Computed values

With r2SCAN+SOC, we obtain for orthorhombic SnLa3Sb2 [Immm] a volume of the conventional unit cell (12 atoms) of 424.5 Å³ and a volume per atom of 35.38 Å³. Calculations on LiLa2AuO2Se2 [P-4m2] with DFT-HSE06 yield a conventional cell volume of 154.2 Å³ and a number of atoms in the cell of 8. With r2SCAN+rVV10, we obtain for anti-Ruddlesden–Popper Bi2Ca4O a cell volume of 365.3 Å³, a number of atoms in the cell of 14 and a volume per atom of 26.09 Å³. With r2SCAN+U+rVV10, we obtain for triclinic V3OF11 [P-1] a volume of the conventional unit cell of 363.9 Å³, a number of formula units Z of 2 and a volume per atom of 12.13 Å³. With CHGNet 0.3.0 (machine-learned potential), we obtain for hexagonal manganese selenide [P63/mmc] (remark: not the ground state; doubtful: it relaxed to a cell whose proportions differ from the given one's by over 8%) a conventional cell volume (Z = 2) of 80.03 Å³ and a volume per atom of 20.01 Å³. Calculations on AgSnGeSe4 [C2] with DFT-HSE06 yield a volume of the unit cell of 424.4 Å³ and a number of atoms in the cell of 14. With DFT-r2SCAN, we obtain for monoclinic V4CsS8 [C2] a unit cell volume (Z = 2) of 670.0 Å³. Calculations on triclinic C7H7NO3S [P-1] with rVV10 yield a volume of the conventional unit cell (Z = 2) of 372.3 Å³ and a volume per atom of 9.798 Å³.